DFT results

| compound | symmetry | method | result |
|---|---|---|---|
| sodium scandium chloride NaScCl4 | Pbcn, no. 60 | r2SCAN+rVV10 | elastic stiffness constant C11 28.8 GPa; elastic stiffness constant C12 15.2 GPa; elastic stiffness constant C13 16.7 GPa; elastic stiffness constant C22 40.6 GPa; elastic stiffness constant C23 18.9 GPa; elastic stiffness constant C33 51.9 GPa |
| Y2Pt2Au intermetallic | P4/mbm, no. 127 | DFT (r2SCAN) | elastic stiffness constant C11 140 GPa; elastic stiffness constant C12 110 GPa; elastic stiffness constant C13 92.9 GPa; elastic stiffness constant C33 155 GPa; elastic stiffness constant C44 45.3 GPa; elastic stiffness constant C66 44.2 GPa |